PBEsol+DMFT predicts that Zr3TaNi2 (Fmm2) has a Sommerfeld coefficient γ of 12.762 mJ/(mol K²).
PBEsol+DMFT predicts that V5Se4 (I4/m) has a Sommerfeld coefficient γ of 21.249 mJ/(mol K²).
PBEsol+DMFT predicts that Ni3O (P6322) (on the lattice of Ni3N) has a Sommerfeld coefficient γ of 36.628 mJ/(mol K²).
PBEsol+DMFT predicts that TiWCo₄Ru₂Al₄ (Pmm2) has a Sommerfeld coefficient γ of 39.52 mJ/(mol K²).
PBEsol+DMFT predicts that Pd₂CuSn (P4/mmm) has a Sommerfeld coefficient γ of 4.712 mJ/(mol K²).
PBEsol+DMFT gives Ni₄In₃Sn₂Sb (P3m1) (-2.4% isotropic strain within the (0001) plane) a Sommerfeld coefficient γ of 9.08 mJ/(mol K²).
PBEsol+DMFT predicts that Sc₂Ru (P4/mmm) has a Sommerfeld coefficient γ of 8.034 mJ/(mol K²).
PBEsol+DMFT predicts that full-Heusler TiCo₂Ge (-1% isotropic strain within the (110) plane) has a Sommerfeld coefficient γ of 24.256 mJ/(mol K²).
PBEsol+DMFT gives HfMnC (P6̄2m) (-2.4% isotropic strain within the (0001) plane) a Sommerfeld coefficient γ of 8.676 mJ/(mol K²).
PBEsol+DMFT gives TiNiCo2 (P4/mmm) a Sommerfeld coefficient γ of 19.140 mJ/(mol K²).
PBEsol+DMFT gives Mg₃Pt₆CoNi₂ (C2/m) a Sommerfeld coefficient γ of 224.5 mJ/(mol K²).
PBEsol+DMFT gives Hf₂CrIn (P4/mmm) a Sommerfeld coefficient γ of 7.568 mJ/(mol K²).